Simulation summary

Crystal & Symmetry & Theory & Result \\
\hline
potassium thallium neptunium sulfide (K2TlNpS4) & P2/m, monoclinic & r²SCAN+rVV10 & absolute value of the spin moment μS at the Np site (SOC included) 2.45 μ_B; absolute value of the spin moment μS at the S site (SOC included) 0.11 μ_B \\
lithium thallium iron chloride (LiTlFeCl5) & C2/c, monoclinic & r²SCAN+U+rVV10 & absolute value of the spin moment μS at the Fe site (SOC included) 3.89 μ_B \\
sodium lithium plutonium sulfide (Na3LiPu2S6) & C2/m, monoclinic & r2SCAN meta-GGA & absolute value of the spin moment μS at the Pu site (SOC included) 3.82 μ_B; total spin moment M_spin with spin–orbit coupling (SOC) 7.72 μB per formula unit \\
BiMoO4 & Cmcm & r²SCAN+U & absolute value of the spin moment μS at the Mo site (SOC included) 0.64 μ_B; total spin moment M_spin with spin–orbit coupling (SOC) 0.99 μB per formula unit \\